DFT-PBEsol gives Be4 O7 Se1 [F-43m] a longitudinal wave velocity of the polycrystalline aggregate of 9.754 km s⁻¹, a vt (polycrystal) of 5.714 km s⁻¹ and a θD^el of 923.5 K.
r2SCAN+rVV10 gives cubic Mo(110)/cubic Gd2O3(110) a shortest nearest-neighbour distance across the interface of 2.01 Å and an interface dipole barrier of 2.81 eV.